DFT results

## Sm2CeNa3S6 in #12
DFT (r2SCAN) results
site moments without the 4f moments of Sm (Ce): 0.99 μB